[DFT-HSE06] K2Sn(NH2)6 (space group R-3), Eu_K (remark: further charges may be stable): (2+/1+) defect level above the top of the valence band = 0.72 eV, (2+/1+) defect level below the bottom of the conduction band = 3.11 eV
[DFT-r2SCAN] Na4MoSe5 (space group I4): formation energy from the elements = -0.90 eV per atom